Simulation summary

orthorhombic BiMg2O6P (221) surface [Cmcm], O-terminated, with O beneath / r2SCAN meta-GGA / surface energy 0.88 J/m2